{"formula": "PtSbP", "sg": "Pbca, No. 61", "xc": "HSE06+D3", "unit cell volume (Z = 8) [Å³]": 443.0}
{"formula": "Zr2Hf2S7Se", "sg": "Cm", "xc": "PBEsol", "cell volume [Å³]": 544.6, "number of atoms in the cell": 24}
{"formula": "ZnSr2PAs", "sg": "P21/m, No. 11", "xc": "HSE06", "volume of the unit cell (10 atoms) [Å³]": 280.9}
{"formula": "Hg2Mg2S3Se", "sg": "R3m, No. 160", "xc": "PET-OMAD-S (machine-learned potential)", "volume of the unit cell (hexagonal axes) [Å³]": 594.3, "number of formula units Z": 3}
{"formula": "Au5Ba", "sg": "P6/mmm, No. 191", "xc": "PBEsol", "cell volume [Å³]": 128.1, "number of atoms in the cell": 6, "volume per atom [Å³]": 21.35}
{"formula": "InSb", "sg": "Pmmn, No. 59", "xc": "PBE", "cell volume V (Z = 2) [Å³]": 115.7}
{"formula": "Cu4ZrMg", "sg": "F-43m, No. 216", "xc": "PBEsol", "volume of the unit cell [Å³]": 338.2, "number of formula units Z": 4}
{"formula": "ZrMoN2", "sg": "P-3m1", "xc": "SevenNet-l3i5 (machine-learned potential)", "cell volume [Å³]": 45.64, "number of formula units Z": 1, "volume per atom [Å³]": 11.41}